First-principles data

amorphous MgAl2O4, Os on Mg's site, mean over sites, Fermi level at the valence band's top, against hcp Os and hcp Mg by r2SCAN (remark: the same calculation in HSE06 failed its lab check; a learned potential made the glass) => defect formation energy (q = +3) 3.74 eV, defect formation energy (q = +2) 4.03 eV, defect formation energy (q = +1) 5.36 eV, defect formation energy (q = 0) 7.81 eV, defect formation energy (q = -1) 11.27 eV
a-La2O3, Na-for-La substitution, site-averaged, EF at the VBM, referenced to bcc Na and dhcp La by r2SCAN (remark: the same calculation in HSE06 failed its lab check; a learned potential made the glass) => defect formation energy (q = 0) 6.89 eV, defect formation energy (q = -1) 7.87 eV, defect formation energy (q = -2) 8.21 eV
a-SnO2, interstitial Mg, averaged over sites, EF = E_VBM, μ_Mg from hcp Mg by r2SCAN (remark: the same calculation in HSE06 failed its lab check; a learned potential made the glass; only 2 of 6 sites gave a value) => defect formation energy (q = +1) -5.02 eV
a-InGaZnO4, interstitial Mg, averaged over sites, EF = E_VBM, μ_Mg from hcp Mg by r2SCAN (remark: the same calculation in HSE06 failed its lab check; a learned potential made the glass) => defect formation energy (q = +2) -5.54 eV